Simulation summary

[r²SCAN+rVV10] C₁₀H₁₀OS in P-1, No. 2: energy above the convex hull = 273 meV per atom, atomisation energy per atom = 4.82 eV/atom, mass per unit volume = 1.38 g cm⁻³
[r2SCAN] HgK₂O₂ in I4/mmm, No. 139: energy above the convex hull = 0.0 meV per atom, atomisation energy per atom = 2.77 eV/atom, mass per unit volume = 4.87 g cm⁻³, ΔH_f (incl. SOC) = -1.211 eV/atom
[r2SCAN] Cu₆F₁₁O in P1, No. 1: energy above the convex hull = 40 meV per atom, atomisation energy per atom = 3.68 eV/atom, mass per unit volume = 5.02 g cm⁻³
[r²SCAN+rVV10] RaS₂Zn in Cmcm, No. 63: energy above the convex hull = 15 meV per atom, atomisation energy per atom = 4.01 eV/atom, mass per unit volume = 5.76 g cm⁻³, ΔH_f (incl. SOC) = -1.635 eV/atom
[r²SCAN+U] KU(PO4)2 in R-3: energy above the convex hull = 10 meV per atom, mass per unit volume = 4.23 g cm⁻³
[r2SCAN] AsCuMg in P6₃mc, No. 186: energy above the convex hull = 45 meV per atom, atomisation energy per atom = 3.23 eV/atom, mass per unit volume = 5.52 g cm⁻³
[r²SCAN+rVV10] La₂STe₂ in Cmc2₁, No. 36: energy above the convex hull = 41 meV per atom, atomisation energy per atom = 5.38 eV/atom, mass per unit volume = 5.66 g cm⁻³, ΔH_f (incl. SOC) = -2.070 eV/atom
[r²SCAN+U] AcNpO₆Ti in P312, No. 149: energy above the convex hull = 69 meV per atom, mass per unit volume = 7.34 g cm⁻³
[r²SCAN+rVV10] Cl₈MgRb₆ in Fm-3m, No. 225: energy above the convex hull = 39 meV per atom, atomisation energy per atom = 3.41 eV/atom, mass per unit volume = 2.58 g cm⁻³
[r²SCAN+rVV10] Ba(OH)Cl·2H2O in P4/nmm: energy above the convex hull = 0.0 meV per atom, atomisation energy per atom = 4.00 eV/atom, mass per unit volume = 3.30 g cm⁻³
[r2SCAN] Ag₂CdF₆Pd in C2/m, No. 12: energy above the convex hull = 51 meV per atom, atomisation energy per atom = 3.22 eV/atom, mass per unit volume = 6.32 g cm⁻³
[r²SCAN+rVV10] Er₆I₁₀Ir in P-1, No. 2 (remark: 4f levels left out): energy above the convex hull = 0.0 meV per atom, mass per unit volume = 6.73 g cm⁻³, ΔH_f (incl. SOC) = -1.442 eV/atom
[r2SCAN] C₄HgN₄S₄Zn in I-4, No. 82: energy above the convex hull = 274 meV per atom, atomisation energy per atom = 4.43 eV/atom, mass per unit volume = 2.91 g cm⁻³, ΔH_f (incl. SOC) = 0.093 eV/atom
[r²SCAN+rVV10] P₂S₆Sn₂ in R-3, No. 148: energy above the convex hull = 65 meV per atom, atomisation energy per atom = 3.61 eV/atom, mass per unit volume = 3.39 g cm⁻³, ΔH_f (incl. SOC) = -0.358 eV/atom [measured: P2S6Sn2 (Pc): density 3.56 g/cm³]
[r²SCAN+rVV10] RbS₅SiTa in P-1, No. 2: energy above the convex hull = 0.0 meV per atom, atomisation energy per atom = 4.82 eV/atom, mass per unit volume = 3.91 g cm⁻³, ΔH_f (incl. SOC) = -1.146 eV/atom
[r²SCAN+rVV10] Cl₆CsNaTe in P312, No. 149: energy above the convex hull = 59 meV per atom, atomisation energy per atom = 2.81 eV/atom, mass per unit volume = 2.62 g cm⁻³, ΔH_f (incl. SOC) = -1.442 eV/atom
[r2SCAN] wolframite-type InVO4 in P2/c: energy above the convex hull = 57 meV per atom, atomisation energy per atom = 5.30 eV/atom, mass per unit volume = 5.79 g cm⁻³ [measured: InVO4 (phase not stated): density 4.61 g/cm³ (crystalline phase)]
[r²SCAN+U] Co₂GeO₃ in P-1, No. 2: energy above the convex hull = 261 meV per atom, mass per unit volume = 5.29 g cm⁻³
[r2SCAN] FeSbTe in P2₁/c, No. 14: energy above the convex hull = 111 meV per atom, atomisation energy per atom = 3.14 eV/atom, mass per unit volume = 8.24 g cm⁻³, ΔH_f (incl. SOC) = 0.028 eV/atom [measured: density 7.97 g/cm³ (arsenopyrite type, 298 K, X-ray density)]
[r2SCAN] Ca₃P₂Pd in Pnma, No. 62: energy above the convex hull = 11 meV per atom, atomisation energy per atom = 4.05 eV/atom, mass per unit volume = 3.53 g cm⁻³
[r²SCAN+U] CrO₃Yb in Pnma, No. 62: energy above the convex hull = 0.0 meV per atom, mass per unit volume = 8.48 g cm⁻³, ΔH_f (incl. SOC) = -3.021 eV/atom
[r²SCAN+rVV10] CdLiSe₃Tl in Cm, No. 8: energy above the convex hull = 5 meV per atom, atomisation energy per atom = 2.95 eV/atom, mass per unit volume = 5.69 g cm⁻³, ΔH_f (incl. SOC) = -0.712 eV/atom
[r²SCAN+rVV10] Ag₂AsGaSe₄ in I-4, No. 82: energy above the convex hull = 126 meV per atom, atomisation energy per atom = 3.11 eV/atom, mass per unit volume = 5.39 g cm⁻³
[r2SCAN] AcLiO₆Pu in P312, No. 149: energy above the convex hull = 138 meV per atom, atomisation energy per atom = 5.35 eV/atom, mass per unit volume = 7.20 g cm⁻³, ΔH_f (incl. SOC) = -2.614 eV/atom